Calculated properties

In4Al2NSbAs4 (Pm) by r2SCAN → shortest N–neighbor distance in the first coordination shell 2.178 Å, distance from N to its farthest first-shell neighbor 2.336 Å
Ta₈SiC₃ (P-3m1) by PBEsol → K0 236 GPa
C20H16Br2 (P-1), at 3 GPa by rVV10 → CBM effective mass 1.25 mₑ
KBa3NbO6 (R-3c) by r2SCAN → frequency of the highest phonon mode 655 cm^-1, phonon band centre 254 cm^-1, Debye temperature from the mean phonon frequency 488 K, largest phonon DOS gap 74 cm^-1, vibrational zero-point energy 47.3 meV per atom, specific isochoric heat capacity cv at T = 298 K 0.368 J g⁻¹ K⁻¹
GaRu₆Nb₅ (C2/m) by r2SCAN → plasma energy ħω_p 3.57 eV, root-mean-square Fermi velocity 3.30 ×10⁵ m/s, ρ0 × λ 14.1 ×10⁻¹⁶ Ω m², lowest plasma frequency ωp 2.58 eV, plasma frequency along the direction where it is highest 3.99 eV, figure of merit ρλ along the optimal transport axis 10.9 ×10⁻¹⁶ Ω m²
AcY₂K₃O₆ (C2/m) by r2SCAN + spin-orbit coupling → spin splitting ΔEVB 0.00 meV, VB spin-splitting coefficient α 0.00 eV Å, conduction-band spin splitting Δc 0.00 meV, k-linear conduction-band spin-splitting coefficient 0.00 eV Å
Ni5Cu (P4/mmm) by PBEsol → lowest zone-center optical phonon frequency (negative if imaginary) 110.5 cm^-1
WC/diamond (001) interface by r2SCAN → specific interface energy γi 4.80 J m⁻²
InGe₂Te₃ (Immm) by PET-OMat-S (machine-learned potential) → lowest zone-center optical phonon frequency (negative if imaginary) -75.58 cm^-1
CdPb₂O₂Br₂ (C2/m) by r2SCAN+rVV10 → vibrational free energy at 50 K 30 meV per atom, vibrational free energy at 100 K 24 meV per atom, vibrational free energy at 200 K -1 meV per atom, vibrational free energy at 298 K -37 meV per atom, vibrational free energy at 600 K -188 meV per atom, vibrational free energy at 1000 K -448 meV per atom
CdClF (R-3m) by r2SCAN+rVV10 → electron density-of-states effective mass 0.40 mₑ, effective density of states at the conduction band edge at 300 K 6.4e+18 cm^-3, energy separation to the next conduction band 2.13 eV, hole eff. mass 3.1 mₑ, density-of-states mass md* for holes 7.2 mₑ, effective density of states at the valence band edge at 300 K 4.8e+20 cm^-3
Ni₈Te (I4/mmm) by r2SCAN → net magnetic moment μ 0.45 μB/atom